Compound & Space group & Theory & Remark & Result \\
\hline
RuOsNa$_2$F$_{12}$ & No. 5 & optPBE-vdW & another spin order may be lower & net magnetic moment 6.00 μB per formula unit \\
hexagonal elpasolite Cs2NaAlF6 & R-3m & DFT (r2SCAN) & - & net magnetic moment 0.00 μB/formula unit \\
AgMn$_2$Ti$_3$ & No. 123 & DFT (r2SCAN) & - & magnetic moment 0.00 μB per formula unit \\
LaNiO6I & P312 & DFT (LDA) & other calculations of this phase find no net moment & net moment 2.00 μB/formula unit \\
ICl & P21/c & r2SCAN+rVV10 & - & magnetic moment per formula unit 0.00 μB \\
TaMnSb & P4/nmm & DFT (r2SCAN) & - & total magnetic moment 0.00 μB per formula unit \\
spinel MnCo$_2$S$_4$ & - & DFT (r2SCAN) & - & magnetic moment 0.00 μB per formula unit \\
Sn$_2$Al$_2$La$_3$ & No. 71 & DFT-PBEsol & the magnetic order is undecided & magnetic moment 0.82 μB per formula unit \\
Bi$_5$Mg$_6$Ba$_3$Sb & No. 156 & hybrid DFT (HSE06) & - & total magnetic moment per formula unit 0.00 μB \\
GaHf$_2$C & No. 194 & DFT-PBEsol & - & total magnetic moment per formula unit 0.00 μB \\
La$_{21}$V$_8$C$_{12}$Bi$_7$ & No. 225 & DFT (r2SCAN) & - & net magnetic moment 0.00 μB/formula unit \\
FeY$_2$BiO$_6$ & No. 146 & hybrid DFT (HSE06) & not the ground state & total spin moment per formula unit 5.0 μB \\
InIrTiMg & No. 99 & DFT (r2SCAN) & - & magnetic moment per formula unit 0.00 μB \\
NiPbC$_2$O$_6$ & No. 166 & vdW-DF2 & another spin order may be lower & total magnetic moment 2.0 μB per formula unit \\
CoV$_6$P & No. 200 & DFT (r2SCAN) & - & total spin moment 0.00 μB per formula unit \\
CoNi$_3$O$_4$ & No. 166 & r2SCAN+U & - & total magnetization 1.00 μB per formula unit \\
InCoTiHf & No. 99 & hybrid DFT (HSE06) & doubtful & net moment per formula unit 1.45 μB \\
Cu$_4$Co$_3$Nb$_3$ & No. 156 & optPBE-vdW & another spin order may be lower & magnetic moment 4.29 μB per formula unit \\
PtFe$_4$Hf$_5$ & No. 123 & DFT (r2SCAN) & - & total magnetic moment 0.00 μB/formula unit \\
Li4Ni9O11 & R-3m & r2SCAN+U+rVV10 & the magnetic order is undecided & net magnetic moment 2.00 μB/formula unit \\
Te2V2O9 & Fdd2 & PBE+U & - & total spin moment 0.00 μB per formula unit \\
Cr$_2$Mg$_3$O$_8$ & No. 64 & r2SCAN+U & - & net moment per formula unit 2.00 μB \\
CrScBa$_2$N$_4$ & No. 2 & DFT (r2SCAN) & - & magnetic moment 0.00 μB per formula unit \\
alpha-AgSbS$_2$ & No. 15 & hybrid DFT (HSE06) & - & net magnetic moment 0.00 μB per formula unit \\
FeK$_2$RbO$_4$ & No. 42 & DFT (r2SCAN) & - & total magnetization per formula unit 0.00 μB \\
MoSbO$_4$ & No. 109 & r2SCAN+U & - & net magnetic moment 0.00 μB/formula unit \\
WIr$_2$Te$_6$ & No. 11 & r2SCAN+rVV10 & - & net magnetic moment 0.00 μB per formula unit \\
V$_2$Zr$_3$N$_5$ & No. 71 & LAK & another spin order may be lower & magnetic moment per formula unit 4.74 μB \\
AgFeBaP & No. 129 & DFT (r2SCAN) & - & total magnetic moment 0.00 μB per formula unit \\
Pd$_2$LaP$_2$ & No. 139 & DFT-PBEsol & - & magnetic moment per formula unit 0.00 μB \\
MoNi$_{12}$Ca$_7$O$_{32}$ & No. 1 & r2SCAN+U & the magnetic order is undecided & total magnetization 4.00 μB per formula unit \\
ZrAl$_6$Sr$_7$O$_{18}$ & No. 148 & DFT (r2SCAN) & - & total magnetic moment 0.00 μB per formula unit \\